DFT results

compound & symmetry & functional & remark & result \\
\hline
amorphous Ti$_{20.3}$Nb$_{7.9}$La$_{4.6}$O$_{67.2}$ & - & r2SCAN+rVV10 & a learned potential made the glass; this method failed its lab check; its conductivities tend to be low & Allen-Feldman thermal conductivity (600 K) 1.16 W/(m K) \\
AuY$_6$Se$_2$S$_3$ & C2/m & DFT (r2SCAN) & - & mean Bader charge (Y) 1.75 e; mean Bader charge (Au) -2.31 e; mean Bader charge (Se) -1.59 e; mean Bader charge (S) -1.68 e \\